DFT results

Calculations on Mg2Si (Fm-3m) with PBEsol yield a unit-cell volume (Z = 4) of 252.7 Å³.
With PBEsol, we obtain for Cs4CuAuAs2 (C2/m) a unit-cell volume of 545.3 Å³, a number of atoms in the cell of 16 and a volume per atom of 34.08 Å³.
Calculations on ZrPdGa (Cm, No. 8) with r²SCAN+D3(BJ) yield a unit-cell volume of 100.7 Å³, a number of atoms in the cell of 6 and a volume per atom of 16.78 Å³.
Calculations on Hf2Ni2Sn (P4/mbm) with MACE-MPA-0 (machine-learned potential) yield a unit-cell volume (10 atoms) of 168.7 Å³ and a volume per atom of 16.87 Å³.
Calculations on Ba6SnGeO2 (Fm-3m, No. 225) with MACE-MPA-0 (machine-learned potential) yield a unit-cell volume of 1293 Å³ and a number of formula units Z of 4.
Calculations on β-NaS (P63/mmc) with PBEsol yield a unit-cell volume (8 atoms) of 173.3 Å³ and a volume per atom of 21.66 Å³.
With PBE, we obtain for YScRh2B4 (Pmn21, No. 31) a unit-cell volume (Z = 2) of 192.6 Å³ and a volume per atom of 12.04 Å³.
With r2SCAN, we obtain for Li2Mg30Zn8O39 (P-4m2, No. 115) a unit-cell volume (79 atoms) of 748.9 Å³.
Calculations on MgPdO2 (R-3m, No. 166) with PBEsol yield a unit-cell volume (hexagonal axes, 12 atoms) of 124.0 Å³.
Calculations on C4H7LiO6 (P21/c, No. 14) with r²SCAN+rVV10 yield a unit-cell volume of 621.4 Å³ and a number of formula units Z of 4.
Calculations on SrRhGa5 (P4/mmm, No. 123) with r2SCAN yield a unit-cell volume (Z = 1) of 136.3 Å³.
With r²SCAN+D3(BJ)-ATM, we obtain for GaAl2BN4 (I-4, No. 82) a unit-cell volume (Z = 2) of 149.0 Å³.
With PBE+U, we obtain for Cr2Te2O7 (Imma, No. 74) a unit-cell volume (Z = 4) of 564.1 Å³.
Calculations on BaAu2S2 (I41/amd, No. 141) with r²SCAN+rVV10 yield a unit-cell volume of 526.0 Å³ and a number of formula units Z of 4.
Calculations on WMoS4 (P-6m2) with PBE+D3(BJ) yield a unit-cell volume of 104.0 Å³ and a number of atoms in the cell of 6.
Calculations on Co3Al (Fm-3m, No. 225) with HSE06 yield a unit-cell volume of 191.2 Å³ and a number of formula units Z of 4.
Calculations on SrCu4As2 (R-3m, No. 166) with PBE yield a unit-cell volume (hexagonal axes) of 362.9 Å³ and a number of formula units Z of 3.
With PET-MAD-S 1.6+D3(BJ) (machine-learned potential), we obtain for C3H9ClSn (P21/m) a unit-cell volume of 330.2 Å³ and a number of atoms in the cell of 28.
Calculations on BaScIO6 (P312, No. 149) with r2SCAN yield a unit-cell volume of 142.3 Å³ and a number of formula units Z of 1.
With rVV10, we obtain for W2ReS3Se3 (Cm, No. 8) a unit-cell volume (Z = 2) of 358.7 Å³.
Calculations on Rb2(C6HO4Cl2)2(C6H2O4Cl2)·6H2O (P-1, No. 2) with r²SCAN+rVV10 yield a unit-cell volume of 675.6 Å³ and a number of formula units Z of 1.
With r2SCAN, we obtain for Mg2CoIr5B2 (P4/mbm, No. 127) a unit-cell volume of 255.6 Å³ and a number of atoms in the cell of 20.
Calculations on InGaAl2Se6 (Cm, No. 8) with r²SCAN+D3(BJ) yield a unit-cell volume of 487.6 Å³, a number of formula units Z of 2 and a volume per atom of 24.38 Å³.
With MACE-MPA-0+D3(BJ) (machine-learned potential), we obtain for W3MoS8 (Imm2) a unit-cell volume (24 atoms) of 431.0 Å³.